When I-42d CuGaTe2(110) on F-43m NbFeSb(110) is calculated with r²SCAN+rVV10, the work of separation is 2.21 J/m², the shortest distance across is 2.52 Å and the interface dipole is -0.0207 eV.

We ran r²SCAN+rVV10 on SrHfO$_3$(010) deposited on CaZrO$_3$(010) and found that its work of separation is 3.09 J/m², its shortest distance across is 2.07 Å and its interface dipole is 1.37 eV.

We ran r²SCAN+rVV10 on Pnma PdGe(011) on R-3m PtCoO2(0001) and found that its work of separation is 4.08 J/m², its shortest distance across is 2.27 Å and its contact potential is -0.51 eV.

We ran r²SCAN+rVV10 on Fm-3m TiC(100) on I4/m Ta4N5(001) and found that its work of separation is 4.29 J/m², its shortest distance across is 2.10 Å and its contact potential is 1.79 eV.

When PrMg(111) deposited on Sr$_3$V$_2$O$_8$(0001) is calculated with r²SCAN+rVV10 (remark: this method failed a lab check: work of separation), the work of separation is 1.67 J/m².

We ran r²SCAN+rVV10 on P63/mmc V2AlC(0001) on F-43m GaN(110) (remark: this method failed a lab check: work of separation) and found that its work of separation is 3.50 J/m².

When Pd$_7$Se$_4$(010) deposited on CaS(100) is calculated with r²SCAN+rVV10 (remark: this method failed a lab check: work of separation), the work of separation is 0.942 J/m².

When Bi(0001) on Ti-ended 211 MAX-type Ti$_2$AlC(0001) is calculated with r²SCAN+rVV10, the work of separation is 2.59 J/m², the work of adhesion (at most twice the metal's surface energy) is 0.62 J/m², the contact angle is 0 degrees and the spacing is 2.33 Å.

We ran r²SCAN+rVV10 on P63mc PbI2(0001) [4H polytype] on R-3m RbSmO2(0001), fit 2 and found that its work of separation is 0.198 J/m², its shortest distance across is 3.57 Å and its interface dipole is 2.18 eV.

We ran r²SCAN+rVV10 on NbB$_2$(0001) deposited on SrTa$_2$O$_6$(100) (remark: this method failed a lab check: work of separation) and found that its work of separation is 1.75 J/m².

When Y$_2$Si$_2$O$_7$(010) deposited on AgInO$_2$(01$\bar{1}$2) is calculated with r²SCAN+rVV10, the work of separation is 1.38 J/m², the shortest distance across is 2.11 Å and the interface dipole is -0.92 eV.

When Fdd2 Sr3P4(100) on P-3m1 CaMg2N2(0001), fit 2 is calculated with r²SCAN+rVV10, the work of separation is 0.837 J/m², the shortest distance across is 1.84 Å and the interface dipole is 0.782 eV.

When Cu$_6$Sn$_5$(110) deposited on TiSi$_2$(010) (Fddd) is calculated with r²SCAN+rVV10, the work of separation is 2.31 J/m², the shortest distance across is 2.26 Å and the contact potential is -0.0319 eV.

When YPd$_3$(110) deposited on ZnSiAs$_2$(101) is calculated with r²SCAN+rVV10 (remark: this method failed a lab check: work of separation), the work of separation is 2.27 J/m².

We ran r²SCAN+rVV10 on B$_{13}$C$_2$(0001) deposited on LaCd(110), coincidence cell 3 and found that its work of separation is 3.29 J/m² and its shortest distance across is 2.35 Å.

We ran r²SCAN+rVV10 on Fm-3m PbSe(110) on I4/mmm Bi2O2Te(103) and found that its work of separation is 0.62 J/m² and its shortest distance across is 2.36 Å.

We ran r²SCAN+rVV10 on Ca(100) deposited on Y$_2$SiO$_5$(11$\bar{1}$) (remark: this method failed a lab check: work of separation) and found that its work of separation is 1.13 J/m².

When Fm-3m Al(111) on P6/mmm HfB2(0001) is calculated with r²SCAN+rVV10, the work of separation is 3.64 J/m², the shortest distance across is 2.75 Å and the contact potential is -0.803 eV.

When Ag(111) deposited on Sb$_2$Te$_2$Se(0001) is calculated with r²SCAN+rVV10 (remark: this method failed a lab check: work of separation), the work of separation is 0.76 J/m².

When F-43m InSb(110) on C2/c SrAl4O7(001) is calculated with r²SCAN+rVV10, the work of separation is 0.806 J/m², the shortest distance across is 2.13 Å and the interface dipole is 0.258 eV.

We ran r²SCAN+rVV10 on Pnma Ca2SiO4(010) on P4/ncc Sr3SiO5(110) and found that its work of separation is 1.58 J/m², its shortest distance across is 2.21 Å and its interface dipole is 0.379 eV.

We ran r²SCAN+rVV10 on HoTl(100) deposited on NaCl(100) (remark: this method failed a lab check: work of separation) and found that its work of separation is 0.468 J/m².

When Ru(0001) deposited on Rb$_2$PtS$_2$(011) is calculated with r²SCAN+rVV10 (remark: this method failed a lab check: work of separation), the work of separation is 0.943 J/m².

When Pnma CoB(001) on I41md TaP(101) is calculated with r²SCAN+rVV10, the work of separation is 3.69 J/m², the shortest distance across is 2.05 Å and the contact potential is 0.48 eV.

We ran r²SCAN+rVV10 on KCl(100) deposited on AcOBr(001) and found that its work of separation is 0.274 J/m², its shortest distance across is 3.14 Å and its interface dipole is -0.869 eV.

When P21/m V2O5(001) on P-3m1 Li2CeP2(0001) is calculated with r²SCAN+rVV10, the work of separation is 1.16 J/m², the shortest distance across is 1.62 Å and the interface dipole is 3.93 eV.

When I4/mmm SnF4(001) on P63/mmc MoS2(0001) is calculated with r²SCAN+rVV10, the work of separation is 0.220 J/m², the shortest distance across is 3.04 Å and the interface dipole is 1.29 eV.

When CoSi$_2$(110) deposited on Ba$_3$W$_2$O$_9$(01$\bar{1}$2) is calculated with r²SCAN+rVV10 (remark: this method failed a lab check: work of separation), the work of separation is 0.764 J/m².

When Ru(0001) on CrB-type NbB(111) is calculated with r²SCAN+rVV10, the work of separation is 5.23 J/m², the work of adhesion (at most twice the metal's surface energy) is 5.23 J/m², the contact angle is 52 degrees and the spacing is 1.72 Å.

We ran r²SCAN+rVV10 on TiS$_3$(001) deposited on ZnTe(110) and found that its work of separation is 0.229 J/m², its shortest distance across is 3.71 Å and its interface dipole is 0.0385 eV.

We ran r²SCAN+rVV10 on perovskite CaSnO$_3$(010) deposited on Hg$_2$GeSe$_4$(001) and found that its work of separation is 0.785 J/m², its shortest distance across is 2.12 Å and its interface dipole is 0.554 eV.

We ran r²SCAN+rVV10 on tetragonal YSi$_2$(001) deposited on NbRuSb(100) (remark: this method failed a lab check: work of separation) and found that its work of separation is 2.68 J/m².